First-principles data

Within r2SCAN meta-GGA, Mo2FeBe3 [P6_3/mmc] is found to have a total magnetic moment of 0.00 μB per formula unit.
Within DFT (PBE), Re2SeTe3 [P3m1] is found to have a total magnetic moment of 0.49 μB per formula unit.
Within r2SCAN meta-GGA, Ni9Al2Si [P4/mmm] is found to have a total magnetic moment of 2.15 μB per formula unit.
SrBiO2Cl [I4_1/amd] was studied in r2SCAN+rVV10, where its total magnetic moment equals 0.00 μB per formula unit.
Within LAK, RhCo3Ag3Cu [P-4m2] (remark: another spin order may be lower) is found to have a total magnetic moment of 6.66 μB per formula unit.
BaBr2Cl4 [I422] was studied in r2SCAN meta-GGA, where its total magnetic moment equals 0.00 μB per formula unit.
Fe7Co10SnGe2 [I4/mmm] was studied in r2SCAN meta-GGA, where its total magnetic moment equals 37.47 μB per formula unit.
Within vdW-DF2, TiCo2Si [Fm-3m] is found to have a total magnetic moment of 1.99 μB per formula unit.